| formula | space group | system | method | result |
|---|---|---|---|---|
| Ho5Mg24 | I-43m | (110) surface, ending in 2 Mg over HoMg2 | r2SCAN | specific surface energy 0.8 J/m2 |
| Cm4Zr3TiO14 | R-3m | - | HSE06 | theoretical electronic band gap 4.1 eV |
| Ba5Hf2N6 | P-1 | - | HSE06 | theoretical Eg (direct) 2.45 eV; theoretical band gap in the presence of spin-orbit coupling 2.39 eV; theoretical lowest direct energy gap with spin–orbit effects 2.44 eV |
| SrLa2Ge6 | P6/mmm | - | r2SCAN | ε″ (interband, 0.5 eV) 35; ε″ (interband, 0.75 eV) 35; ε″ (interband, 1 eV) 43; ε″ (interband, 1.25 eV) 37; ε″ (interband, 1.5 eV) 26; ε″ (interband, 2 eV) 19 |